Calculated properties

SevenNet-l3i5 (machine-learned potential) run on Mo2CoAl3 (R-3m) finished: cell volume (hexagonal axes, Z = 3) = 250.6 Å³, volume per atom = 13.92 Å³
DFT (PBEsol) run on orthorhombic SiGe (Cmc21, no. 36) finished: unit cell volume = 171.7 Å³, number of formula units Z = 4
DFT (PBEsol) run on monoclinic YPt5 (Cm, no. 8) finished: unit-cell volume (12 atoms) = 203.9 Å³
DFT (PBEsol) run on trigonal Hf5TaGeC3 (P3m1, no. 156) finished: cell volume (10 atoms) = 157.7 Å³